DFT results

r2SCAN gives Ga8Al (I4/mmm) a reflectance (450 nm) of 93 %, a reflectance (550 nm) of 92 %, a reflectance (633 nm) of 90 % and a reflectance (650 nm) of 90 %.
r2SCAN gives La2Ni2Ge3 (Cmcm) a reflectance (450 nm) of 47 %, a reflectance (550 nm) of 47 %, a reflectance (633 nm) of 50 % and a reflectance (650 nm) of 50 %.
r2SCAN gives Ba8RhAu2Ga (Cmmm) a reflectance (450 nm) of 44 %, a reflectance (550 nm) of 57 %, a reflectance (633 nm) of 60 % and a reflectance (650 nm) of 59 %.